With PET-MAD-S 1.6 (machine-learned potential), we obtain for InAs (indium(III) arsenide) [I-4m2] a volume of the unit cell (Z = 2) of 91.16 Å³.

With r2SCAN meta-GGA, we obtain for Be<sub>3</sub>Mn<sub>2</sub>Ni [P6<sub>3</sub>/mmc] a volume of the unit cell of 119.9 Å³, a number of atoms in the cell of 12 and a volume per atom of 9.990 Å³.

Calculations on AlCuNi [Imm2] with DFT-LDA yield a volume of the unit cell (Z = 2) of 67.97 Å³.

With SevenNet-0 (machine-learned potential), we obtain for ScInPbCl6 [P312] a volume of the unit cell (9 atoms) of 297.9 Å³ and a volume per atom of 33.09 Å³.

With r2SCAN+rVV10, we obtain for Bi<sub>2</sub>Ni<sub>4</sub>S [P2<sub>1</sub>] a volume of the unit cell of 227.2 Å³ and a number of atoms in the cell of 14.

With HSE06 hybrid DFT, we obtain for Pt2Pd3Li [P4/mmm] a volume of the unit cell of 86.21 Å³ and a number of atoms in the cell of 6.

Calculations on ZnPdO2 [P42/mmc] with HSE06 hybrid DFT yield a volume of the unit cell of 97.76 Å³, a number of formula units Z of 2 and a volume per atom of 12.22 Å³.

Calculations on C<sub>27</sub>Si<sub>26</sub>Zr [F-43m] with r2SCANh yield a volume of the unit cell of 2266 Å³ and a number of atoms in the cell of 216.